Computed values

When electrons in the conduction band of AsMgPSi (#24) is calculated with r2SCAN + spin-orbit coupling, the maximum power factor divided by relaxation time at 300 K is 5.0 ×10¹⁰ W/(m K² s), the maximum power factor divided by relaxation time at 600 K is 17 ×10¹⁰ W/(m K² s) and the maximum power factor divided by relaxation time at 900 K is 36 ×10¹⁰ W/(m K² s).
When a dilute N solute on C's site in Ti2AlC MAX phase (P63/mmc) is calculated with DFT-r2SCAN (remark: with a chemical potential of -2.12 eV for the replaced atom), the solution energy relative to the elemental solute is -4.30 eV.
We ran DFT-r2SCAN on GaNi9Zr2 (#123) and found that its volume scaling exponent of the magnetic moment is 1.80 and its bulk modulus B is 192 GPa.
We ran DFT-HSE06 on Ra2CrTaO6 (Fm-3m) and found that its calculated band gap is 4.1 eV.